Simulation summary

Calculations on C15H11ClN4 (space group P-1, No. 2) with r2SCAN+rVV10 yield a volume of 9.8 Å³ per atom. With r2SCAN+rVV10, we obtain for YGaTe3 (space group Cmc21) a shear modulus of 13 GPa and a Young's modulus of 33 GPa. With r2SCAN+rVV10, we obtain for Rb4AtBr3 (space group Cmmm) a computed band gap of 3.92 eV. With HSE06 + SOC, we obtain for NiSi3P4 (space group I-42m) a undoped conductivity over relaxation time (600 K) of 0.0025 ×10¹⁸ per Ω m s and a undoped conductivity over relaxation time (900 K) of 0.087 ×10¹⁸ per Ω m s. Calculations on BaIn2F8 (space group C2/m, No. 12) with r²SCAN yield a density of 6.07 g/cm³, an energy above competing phases of -5 meV/atom and a cohesive energy of 4.48 eV/atom. With r2SCAN+rVV10, we obtain for melt-quenched amorphous In–Zn–Sn–Ge–O (11.7 at.% In, 11.3 at.% Zn, 10.5 at.% Sn, 5.5 at.% Ge and 60.9 at.% O) (remark: a learned potential made the glass) a density of 6.15 g/cm³. With r²SCAN, we obtain for zinc germanium nitride (space group P21/c, No. 14) (absolute temperature 600 K) a frequency below which heat is carried (50%) of 62 cm-1 and a frequency below which heat is carried (90%) of 136 cm-1. With r²SCAN, we obtain for Na3CrO4 (space group I-42m, No. 121) a lattice constant a of 5.043 Å, a lattice constant c of 9.168 Å, a density of 2.635 g/cm³ and a mean distance to the nearest neighbour of 1.930 Å.